DFT results

| Formula | Space group | Functional | Remark | Result | experiment |
|---|---|---|---|---|---|
| Ag6Au2In | C2/c | DFT-r2SCAN | - | energy above hull (E_hull) 49 meV/atom; atomisation energy per atom 2.98 eV/atom; N(EF) 0.25 per eV per atom; bare linear specific-heat coefficient γb 5.40 mJ/(mol K²); crystal density 11.85 g/cm^3; energy of formation including the spin-orbit interaction -0.042 eV/atom | - |
| Y4AgIn3 | P4/mmm, No. 123 | DFT-r2SCAN | - | energy above hull (E_hull) 20 meV/atom; atomisation energy per atom 3.86 eV/atom; N(EF) 0.60 per eV per atom; bare linear specific-heat coefficient γb 11.28 mJ/(mol K²); crystal density 6.48 g/cm^3 | - |
| Sr2Ir3ZnSb4 | P-4m2 | DFT-r2SCAN | - | energy above hull (E_hull) 99 meV/atom; atomisation energy per atom 4.22 eV/atom; N(EF) 0.43 per eV per atom; bare linear specific-heat coefficient γb 10.2 mJ/(mol K²); crystal density 9.55 g/cm^3; energy of formation including the spin-orbit interaction -0.539 eV/atom | - |
| wurtzite aluminium arsenide (AlAs) | - | DFT-r2SCAN | - | heat capacity Cv at 50 K 9.8 J/(mol K); heat capacity Cv at 100 K 22.8 J/(mol K); heat capacity Cv at 200 K 38.2 J/(mol K); heat capacity Cv at 298 K 43.8 J/(mol K); heat capacity Cv at 600 K 48.2 J/(mol K); heat capacity Cv at 1000 K 49.2 J/(mol K) | AlAs (F-43m): heat capacity 45.8 J/(mol K) (298.15 K) |
| a-Si48B27N25 (mass density 2.576 g cm⁻³) | - | r2SCAN+rVV10 | a learned potential made the glass | S_vib(300 K) 1.59 k_B per atom; zero-point vibrational energy 97.2 meV/atom | - |
| Sc5Ti3N8 | R-3m | r2SCAN, harmonic | - | upper-to-lower edge frequency ratio of the lowest phonon band gap (r2SCAN, 1 if no gap) 1; zero-point energy (ZPE) calculated with r2SCAN 73.0 meV/atom; S_vib(298 K, r2SCAN) 234 J/(mol K) | - |
| LaY2Fe4Ni5 | C2 | PBEsol+DMFT | - | Sommerfeld parameter γ 244.7 mJ/(mol K²) | - |
| Hf3NbMn8 | P3m1 | DFT-r2SCAN | - | energy above hull (E_hull) 0.0 meV/atom; atomisation energy per atom 4.44 eV/atom; N(EF) 0.52 per eV per atom; bare linear specific-heat coefficient γb 14.6 mJ/(mol K²); crystal density 9.47 g/cm^3; energy of formation including the spin-orbit interaction -0.162 eV/atom | - |
| Sc8Al2Sn | C2/m, No. 12 | DFT-r2SCAN | - | energy above hull (E_hull) 69 meV/atom; atomisation energy per atom 4.21 eV/atom; N(EF) 0.60 per eV per atom; bare linear specific-heat coefficient γb 15.7 mJ/(mol K²); crystal density 3.61 g/cm^3; energy of formation including the spin-orbit interaction -0.329 eV/atom | - |
| Os4FeGa5 | P4/mmm, No. 123 | PBEsol+DMFT | - | Sommerfeld parameter γ 35.64 mJ/(mol K²) | - |
| RhPt9Sn2 | P4/mmm, No. 123 | DFT-r2SCAN | - | energy above hull (E_hull) 46 meV/atom; atomisation energy per atom 5.48 eV/atom; N(EF) 0.90 per eV per atom; bare linear specific-heat coefficient γb 25.4 mJ/(mol K²); crystal density 18.24 g/cm^3; energy of formation including the spin-orbit interaction -0.198 eV/atom | - |
| crystalline AuIn2 | - | DFT-r2SCAN | - | excess volume relative to the pure elements 1.14 %; formation energy (E_form) -90.3 kJ/mol; E_hull (compound itself excluded from the hull) -57 kJ/mol; E-modulus 62.7 GPa; bulk modulus (K) 67 GPa; polycrystalline shear modulus 23 GPa | - |
| Hf2GaSb3 | P-4m2, No. 115 | DFT-r2SCAN | - | energy above hull (E_hull) 0.0 meV/atom; atomisation energy per atom 4.38 eV/atom; N(EF) 0.34 per eV per atom; bare linear specific-heat coefficient γb 4.74 mJ/(mol K²); crystal density 9.91 g/cm^3; energy of formation including the spin-orbit interaction -0.513 eV/atom | - |
| CdIn2SiAs4 | I-42m, No. 121 | r2SCAN, harmonic, at constant volume | - | harmonic heat capacity CV at 298 K (r2SCAN) 185.6 J/(mol K) | - |
| Ba3Cu2Al7 | R-3m, No. 166 | DFT-r2SCAN | - | energy above hull (E_hull) 89 meV/atom; atomisation energy per atom 3.48 eV/atom; N(EF) 0.43 per eV per atom; bare linear specific-heat coefficient γb 12.2 mJ/(mol K²); crystal density 4.47 g/cm^3 | - |
| Ag2ScAlTe4 | I-4, No. 82 | r2SCAN+rVV10 | - | vib. entropy (50 K) 82.4 J/(mol K); vib. entropy (100 K) 166.4 J/(mol K); vib. entropy (200 K) 281.6 J/(mol K); vib. entropy (298 K) 355.2 J/(mol K); vib. entropy (600 K) 491.2 J/(mol K); vib. entropy (1000 K) 592.8 J/(mol K) | - |